Simulation summary

triclinic C$_{14}$H$_{18}$O$_6$ (No. 2); r2SCAN+rVV10; second-order elastic constant C$_{11}$: 24.0 GPa; second-order elastic constant C$_{12}$: 21.1 GPa; second-order elastic constant C$_{13}$: 19.5 GPa; second-order elastic constant C$_{22}$: 44.1 GPa; second-order elastic constant C$_{23}$: 25.3 GPa; second-order elastic constant C$_{33}$: 27.7 GPa
Sr6Bi2O11 (P1); r²SCAN; second-order elastic constant C$_{44}$: 44.8 GPa; second-order elastic constant C$_{55}$: 40.6 GPa; second-order elastic constant C$_{66}$: 37.4 GPa; second-order elastic constant C$_{14}$: -1.2 GPa; second-order elastic constant C$_{15}$: 0.5 GPa; second-order elastic constant C$_{16}$: 4.2 GPa
triclinic C$_{12}$H$_{15}$ClN$_2$O$_2$S (No. 2); r2SCAN+rVV10; second-order elastic constant C$_{44}$: 7.3 GPa; second-order elastic constant C$_{55}$: 7.7 GPa; second-order elastic constant C$_{66}$: 4.8 GPa; second-order elastic constant C$_{14}$: -1.5 GPa; second-order elastic constant C$_{15}$: -1.4 GPa; second-order elastic constant C$_{16}$: -0.8 GPa
V5O12 (P1); r2SCAN+U; second-order elastic constant C$_{11}$: 179 GPa; second-order elastic constant C$_{12}$: 42.9 GPa; second-order elastic constant C$_{13}$: 43.3 GPa; second-order elastic constant C$_{22}$: 174 GPa; second-order elastic constant C$_{23}$: 65.1 GPa; second-order elastic constant C$_{33}$: 145 GPa
trigonal WY$_2$Ba$_3$O$_9$ (No. 164); r²SCAN; second-order elastic constant C$_{11}$: 226 GPa; second-order elastic constant C$_{12}$: 80.8 GPa; second-order elastic constant C$_{13}$: 88.0 GPa; second-order elastic constant C$_{33}$: 222 GPa; second-order elastic constant C$_{44}$: 84.1 GPa; second-order elastic constant C$_{14}$: -22.0 GPa
Sc2SnS (R3m); r²SCAN; second-order elastic constant C$_{11}$: 137 GPa; second-order elastic constant C$_{12}$: 47.1 GPa; second-order elastic constant C$_{13}$: 62.2 GPa; second-order elastic constant C$_{33}$: 164 GPa; second-order elastic constant C$_{44}$: 58.9 GPa; second-order elastic constant C$_{14}$: -9.1 GPa
C2H2N8O3Pb (C2/c); r2SCAN+rVV10; second-order elastic constant C$_{46}$: 1.7 GPa
orthorhombic SnGa$_2$Ir (No. 63); r²SCAN; second-order elastic constant C$_{44}$: 50.6 GPa; second-order elastic constant C$_{55}$: 64.6 GPa; second-order elastic constant C$_{66}$: 30.3 GPa
monoclinic C$_9$H$_{13}$NO$_2$S (No. 4); r2SCAN+rVV10; second-order elastic constant C$_{44}$: 6.2 GPa; second-order elastic constant C$_{55}$: 9.0 GPa; second-order elastic constant C$_{66}$: 8.1 GPa; second-order elastic constant C$_{15}$: -0.5 GPa; second-order elastic constant C$_{25}$: -0.8 GPa; second-order elastic constant C$_{35}$: 5.5 GPa
orthorhombic AlRhTm (No. 62); r²SCAN; second-order elastic constant C$_{44}$: 67.0 GPa; second-order elastic constant C$_{55}$: 41.9 GPa; second-order elastic constant C$_{66}$: 37.8 GPa
rhombohedral Ag$_2$RhMg$_4$ (No. 166); r²SCAN; second-order elastic constant C$_{11}$: 110 GPa; second-order elastic constant C$_{12}$: 53.8 GPa; second-order elastic constant C$_{13}$: 45.7 GPa; second-order elastic constant C$_{33}$: 99.6 GPa; second-order elastic constant C$_{44}$: 27.9 GPa; second-order elastic constant C$_{14}$: -2.8 GPa
monoclinic C$_7$H$_6$CoN$_4$ (No. 15); r2SCAN+rVV10; second-order elastic constant C$_{11}$: 52.5 GPa; second-order elastic constant C$_{12}$: 24.8 GPa; second-order elastic constant C$_{13}$: 19.6 GPa; second-order elastic constant C$_{22}$: 21.9 GPa; second-order elastic constant C$_{23}$: 12.9 GPa; second-order elastic constant C$_{33}$: 21.8 GPa
triclinic CaSb$_2$F$_{12}$ (No. 2); r2SCAN+rVV10; second-order elastic constant C$_{11}$: 29.7 GPa; second-order elastic constant C$_{12}$: 8.7 GPa; second-order elastic constant C$_{13}$: 13.8 GPa; second-order elastic constant C$_{22}$: 35.4 GPa; second-order elastic constant C$_{23}$: 20.2 GPa; second-order elastic constant C$_{33}$: 38.6 GPa
monoclinic Nb$_2$TaS$_6$ (No. 12); r2SCAN+rVV10; second-order elastic constant C$_{44}$: 40.7 GPa; second-order elastic constant C$_{55}$: 46.5 GPa; second-order elastic constant C$_{66}$: 30.5 GPa; second-order elastic constant C$_{15}$: 19.8 GPa; second-order elastic constant C$_{25}$: 9.5 GPa; second-order elastic constant C$_{35}$: 36.1 GPa
orthorhombic Cu$_2$AsS$_3$ (No. 36); r²SCAN; second-order elastic constant C$_{11}$: 107 GPa; second-order elastic constant C$_{12}$: 49.2 GPa; second-order elastic constant C$_{13}$: 37.2 GPa; second-order elastic constant C$_{22}$: 75.7 GPa; second-order elastic constant C$_{23}$: 40.9 GPa; second-order elastic constant C$_{33}$: 123 GPa
ScNiZn11 (C2/m); r²SCAN; second-order elastic constant C$_{11}$: 149 GPa; second-order elastic constant C$_{12}$: 76.2 GPa; second-order elastic constant C$_{13}$: 69.6 GPa; second-order elastic constant C$_{22}$: 161 GPa; second-order elastic constant C$_{23}$: 83.4 GPa; second-order elastic constant C$_{33}$: 169 GPa
monoclinic Ga$_2$Mg$_2$BaN$_4$ (No. 8); r²SCAN; second-order elastic constant C$_{46}$: -2.5 GPa
tetragonal Pd$_3$CoTi$_4$ (No. 123); r²SCAN; second-order elastic constant C$_{11}$: 233 GPa; second-order elastic constant C$_{12}$: 84.2 GPa; second-order elastic constant C$_{13}$: 148 GPa; second-order elastic constant C$_{33}$: 231 GPa; second-order elastic constant C$_{44}$: 72.6 GPa; second-order elastic constant C$_{66}$: 40.8 GPa
Ca4AgAl (P4/mmm); r²SCAN; second-order elastic constant C$_{11}$: 52.0 GPa; second-order elastic constant C$_{12}$: 11.4 GPa; second-order elastic constant C$_{13}$: 20.1 GPa; second-order elastic constant C$_{33}$: 38.4 GPa; second-order elastic constant C$_{44}$: 19.4 GPa; second-order elastic constant C$_{66}$: 16.6 GPa
SrBi2O(BO3)2 (P63/m); r2SCAN+rVV10; second-order elastic constant C$_{11}$: 140 GPa; second-order elastic constant C$_{12}$: 65.3 GPa; second-order elastic constant C$_{13}$: 47.2 GPa; second-order elastic constant C$_{33}$: 141 GPa; second-order elastic constant C$_{44}$: 38.1 GPa
L21 GaNi$_2$Sc; r²SCAN; second-order elastic constant C$_{11}$: 195 GPa; second-order elastic constant C$_{12}$: 123 GPa; second-order elastic constant C$_{44}$: 76.5 GPa
monoclinic V$_3$MgO$_9$ (No. 15); r²SCAN; second-order elastic constant C$_{11}$: 45.8 GPa; second-order elastic constant C$_{12}$: 17.7 GPa; second-order elastic constant C$_{13}$: 10.3 GPa; second-order elastic constant C$_{22}$: 61.1 GPa; second-order elastic constant C$_{23}$: 25.2 GPa; second-order elastic constant C$_{33}$: 45.3 GPa
orthorhombic Al$_3$AuHf$_4$ (No. 25); r²SCAN; second-order elastic constant C$_{44}$: 78.4 GPa; second-order elastic constant C$_{55}$: 64.8 GPa; second-order elastic constant C$_{66}$: 120 GPa
tetragonal Fe$_2$MnF$_8$ (No. 121); r2SCAN+U; second-order elastic constant C$_{11}$: 176 GPa; second-order elastic constant C$_{12}$: 111 GPa; second-order elastic constant C$_{13}$: 83.0 GPa; second-order elastic constant C$_{33}$: 114 GPa; second-order elastic constant C$_{44}$: 37.4 GPa; second-order elastic constant C$_{66}$: 41.1 GPa
triclinic K$_2$ZnSbS$_4$H (No. 2); r²SCAN; second-order elastic constant C$_{44}$: 10.3 GPa; second-order elastic constant C$_{55}$: 10.6 GPa; second-order elastic constant C$_{66}$: 9.7 GPa; second-order elastic constant C$_{14}$: 1.6 GPa; second-order elastic constant C$_{15}$: -1.0 GPa; second-order elastic constant C$_{16}$: -2.3 GPa
orthorhombic Sn$_2$Cs$_2$O$_3$ (No. 62); r2SCAN+rVV10; second-order elastic constant C$_{44}$: 24.3 GPa; second-order elastic constant C$_{55}$: 6.8 GPa; second-order elastic constant C$_{66}$: 3.4 GPa
Ba5Se4S (Immm); r2SCAN+rVV10; second-order elastic constant C$_{11}$: 72.2 GPa; second-order elastic constant C$_{12}$: 14.0 GPa; second-order elastic constant C$_{13}$: 39.0 GPa; second-order elastic constant C$_{22}$: 96.9 GPa; second-order elastic constant C$_{23}$: 14.0 GPa; second-order elastic constant C$_{33}$: 72.2 GPa
orthorhombic Al$_2$GaNi$_5$ (No. 65); r²SCAN; second-order elastic constant C$_{44}$: 103 GPa; second-order elastic constant C$_{55}$: 115 GPa; second-order elastic constant C$_{66}$: 130 GPa
AlTi2V2S8 (Imm2); r²SCAN; second-order elastic constant C$_{44}$: 45.7 GPa; second-order elastic constant C$_{55}$: 45.0 GPa; second-order elastic constant C$_{66}$: 32.3 GPa
tetragonal MgLa$_2$CSb (No. 123); r²SCAN; second-order elastic constant C$_{11}$: 143 GPa; second-order elastic constant C$_{12}$: 28.9 GPa; second-order elastic constant C$_{13}$: 42.2 GPa; second-order elastic constant C$_{33}$: 129 GPa; second-order elastic constant C$_{44}$: 52.8 GPa; second-order elastic constant C$_{66}$: 31.4 GPa
monoclinic YLa$_3$N$_4$ (No. 13); r²SCAN; second-order elastic constant C$_{46}$: -17.9 GPa
tetragonal ZnNb$_4$Ta (No. 123); r²SCAN; second-order elastic constant C$_{11}$: 240 GPa; second-order elastic constant C$_{12}$: 154 GPa; second-order elastic constant C$_{13}$: 127 GPa; second-order elastic constant C$_{33}$: 256 GPa; second-order elastic constant C$_{44}$: 36.3 GPa; second-order elastic constant C$_{66}$: 65.6 GPa